Computed values

* tetragonal TiMo$_5$Si$_2$ (P$\bar{4}$m2), (001)-oriented surface, top layer a half-occupied layer of Ti, then Mo$_2$Si: r²SCAN work function Φ 3.93 eV
* tetragonal Ni$_4$Si (P4/nmm), same cell size and shape as Pt$_4$Si: PBEsol near-Fermi-level density of states (DOS, window half-width ≈ 0.2 eV) 1.471 states/eV per atom, spin polarisation near the Fermi level -62.79 %, maximum local spin moment 0.737 Bohr magnetons
* monoclinic BiGa$_2$Al(BO$_3$)$_4$ (C2): r²SCAN (remark: signs depend on the cell's orientation) piezoelectric constant e$_{34}$ -0.45 C/m², piezoelectric constant e$_{36}$ 0.11 C/m²
* triclinic BaCr$_2$AsO$_{10}$ (P$\bar{1}$): r²SCAN stiffness matrix element C$_{44}$ 19.0 GPa, stiffness matrix element C$_{55}$ 16.4 GPa, stiffness matrix element C$_{66}$ 19.6 GPa, stiffness matrix element C$_{14}$ 0.3 GPa, stiffness matrix element C$_{15}$ -0.1 GPa, stiffness matrix element C$_{16}$ -1.3 GPa
* SrPdZn (Pnma): r²SCAN vibrational free energy at 50 K 19 meV atom⁻¹, vibrational free energy at 100 K 12 meV atom⁻¹, vibrational free energy at 200 K -16 meV atom⁻¹, vibrational free energy at 298 K -55 meV atom⁻¹, vibrational free energy at 600 K -221 meV atom⁻¹, vibrational free energy at 1000 K -502 meV atom⁻¹
* Cmce P(010) on Pna21 MgGeN2(010): r²SCAN+rVV10 interfacial work of separation 0.622 J/m², minimum distance across the interface d$_{min}$ 1.70 Å, interfacial dipole 0.706 eV
* tetragonal CuGa$_4$AlTe$_8$ (P$\bar{4}$2m), ε = +3% along [001], all other strain components zero: HSE06 calculated minimum direct band gap 1.045 eV, median energy of optical excitations 4.753 eV
* Y3Ir2PtZn3 (P-62m): r²SCAN interband part of Im ε(ω) at a photon energy of 0.5 eV 56, interband part of Im ε(ω) at a photon energy of 0.75 eV 59, interband part of Im ε(ω) at a photon energy of 1 eV 37, interband part of Im ε(ω) at a photon energy of 1.25 eV 39, interband part of Im ε(ω) at a photon energy of 1.5 eV 37, interband part of Im ε(ω) at a photon energy of 2 eV 18
* Cu$_6$Sn$_5$ (110)/hexagonal BN (0001) stack: r²SCAN+rVV10 minimum distance across the interface d$_{min}$ 2.28 Å, interfacial dipole 1.04 eV
* orthorhombic BaSr$_7$Ca$_5$ (Imm2): r²SCAN ħω_p 1.42 eV, rms band velocity at the Fermi level 2.15 ×10⁵ m/s, ρλ 58.5 ×10⁻¹⁶ Ω m², lowest plasma frequency ω$_p$ 1.00 eV, plasma frequency along the direction where it is highest 1.68 eV, ρλ product along the best axis 45.0 ×10⁻¹⁶ Ω m²
* monoclinic CsBa$_2$MoF$_8$ (P2/m): r²SCAN+U hull distance 66 meV atom⁻¹, theoretical density 4.78 g/cm^3
* orthorhombic ScAlTa$_2$O$_8$ (Cmmm): r²SCAN+rVV10 volume per atom 11.0 Å³/atom